{"formula": "orthorhombic InRhNiLa", "sg": "Pmma", "xc": "r2SCAN meta-GGA", "states at the Fermi level per eV per atom of its element (La 5d)": 0.50, "states at the Fermi level per eV per atom of its element (La 4f)": 0.079, "states at the Fermi level per eV per atom of its element (Ni 3d)": 0.57, "states at the Fermi level per eV per atom of its element (Rh 4d)": 0.70, "states at the Fermi level per eV per atom of its element (In 5s)": 0.065, "states at the Fermi level per eV per atom of its element (In 5p)": 0.45}